DFT results

Task: estimate the r²SCAN result for Sm4Mg3Co2 (P2/m).
Answer: plasma frequency 1.96 eV, rms Fermi velocity 2.23 ×10⁵ m/s, resistivity times mean free path 31.3 ×10⁻¹⁶ Ω m², lowest plasma frequency 1.77 eV, highest plasma frequency 2.21 eV and resistivity times mean free path along best axis 27.4 ×10⁻¹⁶ Ω m²

Q: What does r²SCAN give for CaMg4 (Immm)?
A: The plasma frequency is 5.65 eV, the rms Fermi velocity is 7.51 ×10⁵ m/s, the resistivity times mean free path is 12.5 ×10⁻¹⁶ Ω m², the lowest plasma frequency is 4.65 eV, the highest plasma frequency is 6.39 eV and the resistivity times mean free path along best axis is 10.7 ×10⁻¹⁶ Ω m².

Task: estimate the r²SCAN result for Y3Sc3IrSi2 (P-62m).
Answer: plasma frequency 1.80 eV, rms Fermi velocity 2.02 ×10⁵ m/s, resistivity times mean free path 34.2 ×10⁻¹⁶ Ω m², lowest plasma frequency 1.56 eV, highest plasma frequency 2.21 eV and resistivity times mean free path along best axis 23.7 ×10⁻¹⁶ Ω m²

Q: What does r²SCAN give for Mg2InGa5 (Pbam)?
A: The plasma frequency is 8.30 eV, the rms Fermi velocity is 12.3 ×10⁵ m/s, the resistivity times mean free path is 9.35 ×10⁻¹⁶ Ω m², the lowest plasma frequency is 8.16 eV, the highest plasma frequency is 8.45 eV and the resistivity times mean free path along best axis is 8.83 ×10⁻¹⁶ Ω m².